{"formula": "cubic Laves phase ZrNi2", "xc": "DFT (r2SCAN)", "volume of the unit cell [Å³]": 330.6, "number of formula units Z": 8}
{"formula": "BaMnCoP2", "sg": "I-4m2", "xc": "DFT-LDA", "volume of the unit cell (Z = 2) [Å³]": 169.8}
{"formula": "Rb3TaSe4", "sg": "I-43m", "xc": "DFT (PBE)", "volume of the unit cell [Å³]": 605.1, "number of formula units Z": 2}
{"formula": "In3BN2As2", "sg": "Cm", "xc": "SevenNet-l3i5 (machine-learned potential)", "volume of the unit cell [Å³]": 288.7, "number of formula units Z": 2}